Calculations on La4CoSb2 (space group I4/mmm) with r2SCAN+rVV10 yield an enthalpy of formation of -0.89 eV atom⁻¹.
With SG4, we obtain for RhZrHf$_2$ (space group P4/mmm) an enthalpy of formation of -0.45 eV atom⁻¹.
With r2SCAN+U, we obtain for Mn2WO4 (space group P21/c) an enthalpy of formation of -1.95 eV atom⁻¹.
With r²SCAN, we obtain for Al$_4$FeMn (space group P4/mmm) an enthalpy of formation of -0.23 eV atom⁻¹.
Calculations on Mn2Pd9Ga (space group P4/mmm) with r²SCAN yield an enthalpy of formation of -0.39 eV atom⁻¹.
With SevenNet-0 (machine-learned potential), we obtain for BaNb2O6 (space group Pbam) an enthalpy of formation of -2.80 eV atom⁻¹.
With r2SCAN+rVV10, we obtain for C$_8$H$_8$Ag$_2$N$_6$O$_7$S (space group Cc) an enthalpy of formation of -0.15 eV atom⁻¹.
Calculations on In$_7$Ag$_5$Sr (space group Imm2) with r²SCAN yield an enthalpy of formation of -0.20 eV atom⁻¹.
With LDA, we obtain for Ga$_6$InAlAs$_2$Sb$_6$ (space group Cm) (remark: doubtful: it includes the strain energy of another functional's geometry) an enthalpy of formation of -0.13 eV atom⁻¹.
With PET-OMAD-S (machine-learned potential), we obtain for CuScS$_2$ (space group P$\bar{4}$2$_1$m) an enthalpy of formation of -1.33 eV atom⁻¹.
Calculations on AgCuRhMg (space group F$\bar{4}$3m) with r²SCAN yield an enthalpy of formation of -0.14 eV atom⁻¹.
With r²SCAN, we obtain for Hg$_5$S$_3$SeTe (space group R3m) an enthalpy of formation of -0.05 eV atom⁻¹.
With HSE, we obtain for full-Heusler GaNbNi$_2$ an enthalpy of formation of -0.39 eV atom⁻¹.
With SevenNet-0 (machine-learned potential), we obtain for ZnMgSe$_2$ (space group P4/mmm) an enthalpy of formation of -0.81 eV atom⁻¹.
With GGA-PBEsol, we obtain for In$_3$AuNi (space group P2/m) an enthalpy of formation of -0.16 eV atom⁻¹.
With r²SCAN, we obtain for V5Zn (space group Cmmm) an enthalpy of formation of -0.02 eV atom⁻¹.